Calculations on KNb2PS10 in Pca2_1, #29 with r2SCAN+rVV10 yield an E above hull of 0.0 meV per atom, a cohesive energy per atom of 4.34 eV atom⁻¹ and a density of 2.95 g cm⁻³.
Calculations on Sr3Mn2PuO9 in P-3m1, #164 with r2SCAN+U yield an E above hull of 70 meV per atom and a density of 6.62 g cm⁻³.
With r2SCAN meta-GGA, we obtain for SrLa2Ni in C2/m an E above hull of 76 meV per atom, a cohesive energy per atom of 3.66 eV atom⁻¹ and a density of 4.66 g cm⁻³.
Calculations on BaAg2CuV2O8 in P-1, #2 with r2SCAN+U yield an E above hull of 11 meV per atom and a density of 5.62 g cm⁻³.
With r2SCAN meta-GGA, we obtain for Eu3BiV4O16 in C222, #21 an E above hull of 0.0 meV per atom, a cohesive energy per atom of 5.80 eV atom⁻¹, a density of 5.55 g cm⁻³ and a formation energy per atom including spin-orbit coupling of -2.749 eV atom⁻¹.
With r2SCAN+rVV10, we obtain for dialuminum triselenide in P2_1/c, #14 an E above hull of 18 meV per atom, a cohesive energy per atom of 4.10 eV atom⁻¹ and a density of 3.70 g cm⁻³. When Al2Se3 (phase not stated) is measured, the cohesive energy is 3.93 eV per atom (heats of formation). When Al2Se3 (α) is measured, the density is 3.91 g/cm³.
Calculations on Na2ZnCoF7 in Imma, #74 with r2SCAN+U yield an E above hull of 11 meV per atom and a density of 3.68 g cm⁻³.
With r2SCAN meta-GGA, we obtain for RbSi2O4(OH) in Pna2_1, #33 an E above hull of 0.0 meV per atom, a cohesive energy per atom of 5.54 eV atom⁻¹ and a density of 2.90 g cm⁻³.
With r2SCAN+rVV10, we obtain for Cs2KPuI6 in Fm-3m, #225 an E above hull of 51 meV per atom, a cohesive energy per atom of 3.10 eV atom⁻¹ and a density of 4.30 g cm⁻³.
With r2SCAN meta-GGA, we obtain for Sr2ScVO6 in Fm-3m, #225 an E above hull of 66 meV per atom, a cohesive energy per atom of 6.18 eV atom⁻¹ and a density of 4.99 g cm⁻³.
With r2SCAN+rVV10, we obtain for calcium dichloride in P4_2/mnm, #136 an E above hull of 13 meV per atom, a cohesive energy per atom of 4.41 eV atom⁻¹ and a density of 2.19 g cm⁻³. In experiments on CaCl2 (Pnnm), the cohesive energy is 296 kcal/mol and the density is 2.16 g/cm³ (298 K).
Calculations on BaNb(PO4)2 in C2/m, #12 with r2SCAN meta-GGA yield an E above hull of 13 meV per atom, a cohesive energy per atom of 5.97 eV atom⁻¹ and a density of 3.97 g cm⁻³.
With r2SCAN+rVV10, we obtain for C12H14Br2I4N2Pb in P21/c an E above hull of 166 meV per atom, a cohesive energy per atom of 4.35 eV atom⁻¹, a density of 3.17 g cm⁻³ and a formation energy per atom including spin-orbit coupling of -0.148 eV atom⁻¹.
Calculations on ZnVO3 in Pnma, #62 with r2SCAN+U yield an E above hull of 73 meV per atom and a density of 5.66 g cm⁻³.
Calculations on Ba4FeRh2O9 in P321 with r2SCAN+U yield an E above hull of 0.0 meV per atom and a density of 6.56 g cm⁻³.
Calculations on C17H15CuNO4 in P-1, #2 with r2SCAN+rVV10 yield an E above hull of 166 meV per atom, a cohesive energy per atom of 5.15 eV atom⁻¹ and a density of 1.66 g cm⁻³.
With r2SCAN+U+rVV10, we obtain for C12H18Co3N4O18 in P-1, #2 an E above hull of 107 meV per atom and a density of 2.32 g cm⁻³.
Calculations on BiMg2RhO6 in R3, #146 with r2SCAN meta-GGA yield an E above hull of 63 meV per atom, a cohesive energy per atom of 4.57 eV atom⁻¹, a density of 6.73 g cm⁻³ and a formation energy per atom including spin-orbit coupling of -1.710 eV atom⁻¹.
Calculations on BaGeSe3 in C2/m, #12 with r2SCAN+rVV10 yield an E above hull of 46 meV per atom, a cohesive energy per atom of 4.05 eV atom⁻¹ and a density of 5.07 g cm⁻³. When BaGeSe3 (orthorhombic) is measured, the density is 4.98 g/cm³ (x-ray).
With r2SCAN+rVV10, we obtain for C14H16O4Se in C2/c, #15 an E above hull of 190 meV per atom, a cohesive energy per atom of 4.80 eV atom⁻¹ and a density of 1.81 g cm⁻³.
Calculations on Tl2ReCl2F4 in C2/m with r2SCAN+rVV10 yield an E above hull of 32 meV per atom, a cohesive energy per atom of 3.95 eV atom⁻¹, a density of 6.97 g cm⁻³ and a formation energy per atom including spin-orbit coupling of -1.807 eV atom⁻¹.
With r2SCAN meta-GGA, we obtain for Li10Mg4O9 in P4_2/nmc, #137 an E above hull of 44 meV per atom, a cohesive energy per atom of 4.38 eV atom⁻¹ and a density of 2.37 g cm⁻³.
With r2SCAN meta-GGA, we obtain for CsTmMo2O8 in P-3m1, #164 (remark: 4f levels left out) an E above hull of 14 meV per atom and a density of 4.11 g cm⁻³.
Calculations on ErZnAsO in P4/nmm, #129 with r2SCAN meta-GGA (remark: 4f levels left out) yield an E above hull of 0.0 meV per atom and a density of 8.01 g cm⁻³.